Simulation summary

Crystal & Space group & Method & Remark & Total spin moment [μB/formula unit] \\
\hline
Pb2OsO6 & Fm-3m & r²SCAN & - & 0.00 \\
Ir3MnN & Pm-3m & PBE & not the ground state & 4.76 \\
tetragonal Cs2 F5 Mn1 & P4/mmm & LDA+U & not the ground state & 4.0 \\
tetragonal americium(IV) oxide & P4$_{2}$/mnm & r²SCAN & another spin order may be lower & 5.00 \\
monoclinic B1 Sr2 & P2/m & r²SCAN & the magnetic order is undecided & 0.15 \\
cubic Pt6 Sn1 Zr1 & Fm$\bar{3}$m & r²SCAN & - & 0.00 \\
tetragonal B2 C1 Rh2 Y1 & I4/mmm & r²SCAN & - & 0.00 \\
orthorhombic S2 Te1 Zn3 & Fdd2 & r2SCAN+rVV10 & - & 0.00 \\
tetragonal Au2 I4 Zn1 & I4$_{1}$/a & r2SCAN+rVV10 & - & 0.00 \\
rhombohedral S4 Se4 Ta3 W1 & R3m & r2SCAN+rVV10 & - & 0.64 \\
FeNi31 & I4/mmm & r²SCAN & - & 25.31 \\
orthorhombic Al2 Se1 Te2 & Imm2 & r²SCAN & - & 0.00 \\
orthorhombic Ag1 Pt3 & Cmmm & r²SCAN & - & 0.00 \\
hexagonal Hf3 Si3 Ti2 & P6$_{3}$/mcm & r²SCAN & the magnetic order is undecided & 0.00 \\
tetragonal Ag2 Ba1 O4 & I4$_{1}$/a & PBE & - & 0.00 \\
orthorhombic Eu1 Pd1 Rh1 & Imma & r²SCAN & - & 6.50 \\